crystal & space group & method & remark & result \\
\hline
Ag & - & LAK & - & unit cell volume (4 atoms) 77.49 Å³ \\
K2Na2SnO4 & C2/m & WC & - & unit cell volume 289.6 Å³; number of formula units Z 2 \\
GaPd9Hf2 & P4/mmm & r²SCAN & - & unit cell volume 185.2 Å³; number of atoms in the cell 12 \\
Cu7Pt3 & Amm2 & MACE-MPA-0 (machine-learned potential) & - & unit cell volume 263.1 Å³; number of atoms in the cell 20; volume per atom 13.15 Å³ \\
Pt4Co2Cu3 & C2/m & MACE-MPA-0 (machine-learned potential) & - & unit cell volume (Z = 2) 243.7 Å³ \\
IrPTe & Pbca & r²SCAN & - & unit cell volume 454.8 Å³; number of formula units Z 8; volume per atom 18.95 Å³ \\
Nb2Ta2GeSi & P4mm & HSE & - & unit cell volume 99.64 Å³; number of formula units Z 1 \\
VTa2N3 & P-62m & MACE-MPA-0 (machine-learned potential) & - & unit cell volume 64.49 Å³; number of formula units Z 1 \\
ErAs & Fm-3m & MACE-MPA-0 (machine-learned potential) & not the ground state & unit cell volume 192.4 Å³; number of atoms in the cell 8; volume per atom 24.05 Å³ \\
LiSbSe2 & R-3m & r²SCAN & - & unit cell volume (hexagonal axes, 12 atoms) 277.0 Å³ \\
In4NAs3 & Pmm2 & PET-OMAD-S (machine-learned potential) & - & unit cell volume (Z = 1) 195.7 Å³ \\
NbMoTe2Se2 & P-6m2 & rev-vdW-DF2 & - & unit cell volume (Z = 1) 138.8 Å³ \\
Xe & Im-3m & rev-vdW-DF2 & - & unit cell volume 122.5 Å³; number of atoms in the cell 2 \\
AuGaSSe & I212121 & GGA-PBEsol & - & unit cell volume (Z = 4) 357.3 Å³ \\
YCo2H6 & P6/mmm & r²SCAN & - & unit cell volume (Z = 1) 68.94 Å³ \\
TaTi2N3 & I4/mmm & r²SCAN & - & unit cell volume (Z = 2) 119.6 Å³; volume per atom 9.968 Å³ \\